Calculated properties

r²SCAN+rVV10 with HSE06 band edges run on Bi3Se4(0001) deposited on hexagonal ZnS(0001)B [4H polytype], lattice match 2 (remark: this method failed a lab check: a barrier's change between two metals on one substrate) finished: ΦBn = 0.854 eV, ΦBp = 2.59 eV
DFT (r2SCAN) run on intermetallic Mg2AuZn (Cmcm) finished: bulk elastic modulus = 74 GPa
MACE-MPA-0 (machine-learned potential) run on YAgNi (Imma) finished: bulk elastic modulus = 85 GPa
r²SCAN+rVV10 run on YCaTeSe (R3m) finished: formation energy = -1.93 eV per atom
r²SCAN+rVV10 with HSE06 band edges run on CuAu(101)–zinc blende-type SiC(110) interface finished: ΦBn = 0.68 eV
mBEEF run on W2FeB2 (tungsten iron boride) (P4/mbm), +1.5% uniaxial strain along [001] finished: calculated bandgap = 0.00 eV
DFT (r2SCAN) run on NiPdAs (nickel palladium arsenide) (P-62m) finished: Im ε_inter at ħω = 0.5 eV = 53, Im ε_inter at ħω = 0.75 eV = 26, Im ε_inter at ħω = 1 eV = 24, Im ε_inter at ħω = 1.25 eV = 23, Im ε_inter at ħω = 1.5 eV = 21, Im ε_inter at ħω = 2 eV = 19
r²SCAN + spin-orbit coupling run on PbS (lead sulfide) (Pnma), hole-type charge carriers (remark: The undoped crystal's own electrons and holes change the coefficient by 10 μV/K or more up to 10¹⁸ per cm³ at 900 K, and the second set's often at heavier doping and lower temperature too. Those values hang on the gap, and on giving electrons and holes the same relaxation time. r2SCAN usually makes a gap too narrow. HSE06 gives these bands a gap of 1.31 eV) finished: 900 K Seebeck coefficient when doped to 1e+18 carriers per cubic centimeter = 641 μV K⁻¹, 900 K Seebeck coefficient when doped to 1e+19 carriers per cubic centimeter = 487 μV K⁻¹, 900 K Seebeck coefficient when doped to 1e+20 carriers per cubic centimeter = 300 μV K⁻¹, 900 K Seebeck coefficient when doped to 1e+21 carriers per cubic centimeter = 154 μV K⁻¹
DFT (r2SCAN) run on Li4P2O7 (P-1) finished: ⟨q_Bader⟩(Li) = 0.90 e, ⟨q_Bader⟩(P) = 3.87 e, ⟨q_Bader⟩(O) = -1.62 e
r²SCAN+rVV10 run on 1T-TiTe2 (P-3m1) (remark: without LO-TO splitting) finished: highest-frequency Γ mode without LO–TO splitting = 270 cm⁻¹
DFT (r2SCAN) run on ReTl3ClF6 (P4/mbm) finished: ⟨q_Bader⟩(Tl) = 0.86 e, ⟨q_Bader⟩(Re) = 2.50 e, ⟨q_Bader⟩(Cl) = -0.71 e, ⟨q_Bader⟩(F) = -0.73 e
r²SCAN with HSE06's shift run on amorphous Ge24As7Se40Te29 (remark: a learned potential made the glass; this method failed a lab check: Tauc gap, between like materials) finished: calculated optical band gap Eg from the Tauc plot = 0.979 eV
hybrid DFT (HSE06) run on tungstenite (WS2) (P63/mmc), pair made of substitutional Mo on the W site and a H interstitial defect finished: association energy for (Mo_W–H_i)^{+} from Mo_W^{0} + H_i^{+} (energy released on pairing) = 0.00 eV, association energy for (Mo_W–H_i)^{0} from Mo_W^{0} + H_i^{0} (energy released on pairing) = 0.24 eV, association energy for (Mo_W–H_i)^{-} from Mo_W^{0} + H_i^{-} (energy released on pairing) = 0.27 eV
DFT (r2SCAN) run on LaMgCuGa2 (I-4m2) finished: Im ε_inter at ħω = 0.5 eV = 36, Im ε_inter at ħω = 0.75 eV = 34, Im ε_inter at ħω = 1 eV = 22, Im ε_inter at ħω = 1.25 eV = 16, Im ε_inter at ħω = 1.5 eV = 19, Im ε_inter at ħω = 2 eV = 16
DFT-PBEsol run on Ga3In2P3As2 (R3m) finished: lowest ω_opt(Γ) (< 0 if imaginary) = 37.16 cm⁻¹, κl,avg (300 K) = 16.63 W/m-K, in-plane (⊥ c) lattice thermal conductivity at room temperature = 19.42 W/m-K
DFT (r2SCAN) run on ThIn3 (Pm-3m) finished: DOS at the Fermi level = 0.57 per eV per atom
r²SCAN+rVV10 run on film of NiSb(10-10) on Lu(0001) finished: work of separation (WoS) = 2.92 J m⁻², minimum interfacial distance = 2.83 angstrom, work function of NiSb minus that of Lu = 1.12 eV
DFT (r2SCAN) run on PdBiSbO6 (P-31c) finished: average second-order on-site IFC of Bi atoms = 128 N/m, average second-order on-site IFC of Pd atoms = 618 N/m, average second-order on-site IFC of Sb atoms = 539 N/m, average second-order on-site IFC of O atoms = 209 N/m
RPBE run on intermetallic Ho4RhGa12(111) (Im-3m) finished: non-dissociative N2 adsorption energy with the RPBE functional = -0.30 eV
r²SCAN + spin-orbit coupling run on C6H18N16O6 (P-1) finished: r²SCAN bandgap including SOC = 2.09 eV
r²SCAN+U run on SrFe3Cr9O19 (strontium iron chromium oxide) (P63/mmc) finished: VB effective density of states at room temperature = 2.9e+20 cm⁻³, energy separation to the next valence band of the same spin = 0.00 eV, magnitude of the VBM offset between spin channels = 1.36 eV
hybrid DFT (HSE06) run on KAg2Cl3 (P-3m1) finished: calculated direct gap Eg^dir = 3.31 eV
r²SCAN+rVV10 with HSE06 band edges run on MgCd2ZnSe4 (I-4), Pr on Cd's site, site 2c at 0 0.5 0.25 (remark: further charges may be stable; 4f levels left out) finished: (+/0) level relative to the valence band maximum = 2.20 eV, (+/0) level's depth below the conduction band minimum = 0.03 eV
DFT (r2SCAN) run on YScPd6 (P4/mmm) finished: DOS at the Fermi level = 0.47 per eV per atom
DFT (r2SCAN) run on Hf7Zr3 (Immm) finished: Im ε_inter at ħω = 3 eV = 16, Im ε_inter at ħω = 5 eV = 7.7
DFT (r2SCAN) run on intermetallic MgTiCu4Al2 (P4/mmm) finished: Ti 3d PDOS at EF (states/eV/Ti atom) = 0.96, Cu 3d PDOS at EF (states/eV/Cu atom) = 0.066, Al 3p PDOS at EF (states/eV/Al atom) = 0.21
DFT-PBEsol run on Mn4Pd3Ni (I4/mmm) finished: theoretical density = 8.983 g/cm^3, mean NN distance = 2.611 angstrom, unit-cell parameter a = 4.079 angstrom, unit-cell edge length c = 13.28 angstrom, mean distance between the palladium site and the 8 closest atoms = 2.642 angstrom
DFT-PBEsol run on ZrVSi (zirconium vanadium silicide) (P4/nmm) finished: ρab (phonon-limited, 300 K) = 17.04 μΩ-cm, e-ph resistivity at room temperature (I ∥ c) = 33.34 μΩ-cm, electron-phonon coupling strength λ = 0.270, electron MFP at room temperature = 8.160 nm
DFT (LDA) run on Cd4MgSeTe4 (Imm2) finished: directionally averaged hole effective mass (harmonic mean) = 0.165 m_0
DFT (r2SCAN) run on intermetallic MgAuZn (P-62m) finished: formation energy = -0.41 eV per atom
DFT (r2SCAN) run on Tl3BO3 (P63/m), at 300 K finished: wavenumber below which modes carry 50% of the heat in a polycrystal with 100 nm grains = 30 cm⁻¹
r²SCAN+rVV10 run on film of YB6(111) on SrZnO2(001) finished: minimum interfacial distance = 1.53 angstrom, interface dipole = 1.38 eV